Computed values

Formula; Symmetry; Theory; Cell volume V (56 atoms) [Å³]
Yb2MnSe4; Fd-3m; DFT (r2SCAN); 1505